AuCaSn (Imm2, No. 44) by r²SCAN => volume of the unit cell (12 atoms) 288.5 Å³, volume per atom 24.04 Å³
AlCd2NaSSe3 (Cm, No. 8) by MACE-MPA-0+D3(BJ) (machine-learned potential) => volume of the unit cell (16 atoms) 419.1 Å³, volume per atom 26.19 Å³
In3Np2Te6Y (C2/m, No. 12) by r2SCAN+rVV10 => volume of the unit cell (Z = 2) 823.9 Å³
Ti7Mo (P4/mmm) by SevenNet-0 (machine-learned potential) (remark: doubtful: it relaxed to a cell whose proportions differ from the given one's by over 8%) => volume of the unit cell 134.1 Å³, number of atoms in the cell 8, volume per atom 16.77 Å³
ClScSe (Pmmn, No. 59) by PET-OMAD-S+D3(BJ) (machine-learned potential) => volume of the unit cell 136.9 Å³, number of atoms in the cell 6
Cs2I5Li2Na (C2/m, No. 12) by r2SCAN+rVV10 => volume of the unit cell 779.6 Å³, number of formula units Z 2, volume per atom 38.98 Å³
Ni2P (P42/mnm, No. 136) by PBEsol => volume of the unit cell 80.43 Å³, number of formula units Z 2
AlMg3Pt4 (I4/mmm, No. 139) by HSE06 => volume of the unit cell 241.7 Å³, number of formula units Z 2, volume per atom 15.11 Å³
Ga2O5Si (Pnnm, No. 58) by HSE06 => volume of the unit cell 373.4 Å³, number of atoms in the cell 32
Ba3Ir2O12Sc2Sr3 (R32, No. 155) by r²SCAN => volume of the unit cell (hexagonal axes) 966.2 Å³, number of formula units Z 3
Ga3GeK (I4mm, No. 107) by r²SCAN => volume of the unit cell (Z = 2) 216.6 Å³, volume per atom 21.66 Å³
CoLa4LiO8 (Cmmm, No. 65) by r²SCAN => volume of the unit cell (Z = 2) 359.8 Å³, volume per atom 12.85 Å³
Br2Cl2Cs2Zn (I4/mmm, No. 139) by LDA => volume of the unit cell 418.0 Å³, number of formula units Z 2
AlAsGa3Sb3 (Pmm2, No. 25) by PET-OMAD-S (machine-learned potential) => volume of the unit cell 216.4 Å³, number of atoms in the cell 8
Na2Li2TiS2O2 (C2/m) by HSE06 => volume of the unit cell 248.1 Å³, number of atoms in the cell 18
IrLaTe (F-43m, No. 216) by r²SCAN => volume of the unit cell 309.6 Å³, number of formula units Z 4
N8Nb3Ti4Zr (R3m, No. 160) by PET-OMAD-S (machine-learned potential) => volume of the unit cell (hexagonal axes) 483.0 Å³, number of atoms in the cell 48
BaBi2Zn2 (P-3m1, No. 164) by BEEF-vdW => volume of the unit cell 165.9 Å³, number of formula units Z 1
O4SnZn3 (Cm, No. 8) by PBEsol => volume of the unit cell (16 atoms) 208.8 Å³, volume per atom 13.05 Å³
N2NaSb (I-42d, No. 122) by r2SCAN+rVV10 => volume of the unit cell 242.9 Å³, number of atoms in the cell 16
Mn3NiN (P-4m2) by PBEsol => volume of the unit cell 52.29 Å³, number of formula units Z 1
HfO9Pb3Ti2 (Pm, No. 6) by PBE => volume of the unit cell 204.7 Å³, number of formula units Z 1, volume per atom 13.65 Å³
ordered AlAs0.5Sb0.5 (P-4m2, No. 115) by GAM => volume of the unit cell 109.4 Å³, number of atoms in the cell 4
ClCs2I5Sn (I4mm, No. 107) by r2SCAN+rVV10 => volume of the unit cell 754.6 Å³, number of formula units Z 2, volume per atom 41.92 Å³
ordered RuSi0.5Ge0.5 (P21, No. 4) by HSE06 => volume of the unit cell (8 atoms) 107.6 Å³
As3Ba2Ta (C2/c, No. 15) by r2SCAN+rVV10 => volume of the unit cell 1545 Å³, number of formula units Z 8
HfRh (Pmma, No. 51) by HSE06 => volume of the unit cell (12 atoms) 207.6 Å³
FeGa3S6 (P1) by r²SCAN => volume of the unit cell (Z = 1) 220.2 Å³
BaN2O12Si6Sr2 (P-3, No. 147) by MACE-MPA-0+D3(BJ) (machine-learned potential) => volume of the unit cell (Z = 1) 302.7 Å³, volume per atom 13.16 Å³
hexagonal Cu5Gd by PBEsol => volume of the unit cell (Z = 1) 86.67 Å³
A15 Mo3Si by PET-OMat-S (machine-learned potential) => volume of the unit cell 117.9 Å³, number of atoms in the cell 8
LaO4SrTi (P4/nmm, No. 129) by r²SCAN => volume of the unit cell (Z = 2) 193.1 Å³